Compound & Space group & Functional & Result \\
\hline
rock-salt RbF & - & PBEsol & volume of the unit cell (8 atoms) 176.5 Å³ \\
LaAuSb2 (lanthanum gold antimonide) & P4/nmm & r2SCAN+rVV10 & cell volume (8 atoms) 209.0 Å³; volume per atom 26.12 Å³ \\
In2AlSb2As & P3m1 & PBEsol & cell volume (6 atoms) 183.8 Å³ \\
Cd3HgSe4 (cadmium mercury selenide) & R3m & LDA & cell volume (hexagonal axes) 649.9 Å³; number of formula units Z 3 \\
HfTiO4 (hafnium titanium oxide) & I-4m2 & PBE & cell volume 155.4 Å³; number of atoms in the cell 12 \\
CaTiN2 (calcium titanium nitride) & P-6m2 & PBE & unit cell volume (Z = 1) 55.46 Å³ \\
NaNbO3 & Pnma & PBE & unit cell volume (20 atoms) 250.0 Å³ \\
monoclinic HfO2 & P21/c & HSE06 & unit cell volume (12 atoms) 136.2 Å³ \\
CdPbO2F2 & Fdd2 & r2SCAN & cell volume 656.6 Å³; number of formula units Z 8 \\
Al4GaInN2As4 & Cm & PET-OMat-S (machine-learned potential) & unit cell volume 479.8 Å³; number of formula units Z 2; volume per atom 19.99 Å³ \\
RbHI2 & I4/mcm & BEEF-vdW & unit cell volume (Z = 4) 658.5 Å³; volume per atom 41.16 Å³ \\
LuFeSi & Pnma & mBEEF & unit cell volume (Z = 4) 186.8 Å³ \\
PtLi7 intermetallic & Fm-3m & PBEsol & cell volume 485.1 Å³; number of formula units Z 4 \\
Bi2RuFeO6 (bismuth ruthenium iron oxide) & C2/m & PBEsol & volume of the unit cell 243.1 Å³; number of formula units Z 2; volume per atom 12.16 Å³ \\
moganite (SiO2) & C2/c & PBEsol & volume of the conventional unit cell 469.1 Å³; number of atoms in the cell 36 \\
MgCsPO4 & P2_1/c & r2SCAN & volume of the conventional unit cell 478.5 Å³; number of atoms in the cell 28 \\
NiCu3 intermetallic & Pm-3m & r2SCAN & volume of the unit cell 44.52 Å³; number of formula units Z 1; volume per atom 11.13 Å³ \\
Zn2WMoN4 (zinc tungsten molybdenum nitride) & P-6m2 & MACE-MPA-0 (machine-learned potential) & conventional cell volume 81.54 Å³; number of formula units Z 1 \\
VO2F & Pc & PBEsol & unit-cell volume (Z = 2) 102.6 Å³ \\
BaClBr & R-3m & SevenNet-0 (machine-learned potential) & cell volume V (hexagonal axes, 18 atoms) 662.7 Å³ \\
SnSi3Ge4 & I-42m & PBE & unit cell volume 757.1 Å³; number of formula units Z 4 \\
NaInGaI3 (sodium indium gallium iodide) & P2_1/m & r2SCAN+rVV10 & unit cell volume (12 atoms) 429.4 Å³ \\
AlPS4 & I-4 & HSE06 & unit cell volume (12 atoms) 277.1 Å³ \\
LiScSe2 & R3m & revPBE & unit-cell volume (hexagonal axes) 338.6 Å³; number of formula units Z 3 \\
MnFe4Ni5 intermetallic & P4/m & PBEsol & cell volume (10 atoms) 107.7 Å³ \\
NiLaGeH & P4/nmm & r2SCAN & unit cell volume 131.9 Å³; number of atoms in the cell 8; volume per atom 16.49 Å³ \\
Si7C & P-43m & r2SCAN & volume of the unit cell (8 atoms) 138.4 Å³ \\
Ga4CdSb4Te & Cm & PBEsol & cell volume (Z = 2) 594.0 Å³ \\
GaBrCl2 & P1 & r2SCAN+D3(BJ) & unit-cell volume (8 atoms) 197.6 Å³ \\
ScGeSi & Cmcm & r2SCAN & volume of the conventional unit cell (12 atoms) 212.2 Å³ \\
Lu2Ge2O7 & C2/m & r2SCAN & conventional cell volume 298.5 Å³; number of atoms in the cell 22 \\
SnHPO3 & R3 & r2SCAN & volume of the unit cell (hexagonal axes) 309.4 Å³; number of atoms in the cell 18 \\